Calculated properties

SevenNet-0 (machine-learned potential) predicts that Co4Ge3SiV4 (P-43m) (pressurized to 16 GPa) has an atomic volume of 13 Å³/atom.
DFT (r2SCAN) predicts that Ga5IrSr (P4/mmm) has an atomic volume of 20 Å³/atom.
HISS predicts that N5Ta4Ti (P-6m2) has an atomic volume of 10 Å³/atom.
r2SCAN+SOC predicts that AgGeIn2Sr (I4mm) has an atomic volume of 25 Å³/atom.
r2SCAN+D3(BJ) predicts that Al2O6SnZn (P-3m1) has an atomic volume of 11 Å³/atom.
HSE06+D3 gives Mo2O9S (P-1) an atomic volume of 13 Å³/atom.
DFT (r2SCAN) predicts that HgPbSSe (P2/m) (pressurized to 3 GPa) has an atomic volume of 24 Å³/atom.
DFT (r2SCAN) predicts that Co3Ga9Y2 (Cmcm) has an atomic volume of 15 Å³/atom.